| Compound | Symmetry | Method | Result |
|---|---|---|---|
| YAu2Al | Fm-3m | DFT-PBEsol | min. optical phonon freq. at Γ (imag. as negative) 65.99 1/cm |
| Y6PdCu5 | #65 | DFT (r2SCAN) | hyperbolic window width 0.00 eV; average interband contribution to Im(ε) in the 800–2500 nm range 27 |
| Zr3TiO8 | #206 | hybrid DFT (HSE06) | magnetization M 0.00 μB/atom |
| Ta6AlGe | #200 | DFT (r2SCAN) | imaginary part of the interband dielectric function at 3 eV 17; imaginary part of the interband dielectric function at 5 eV 11 |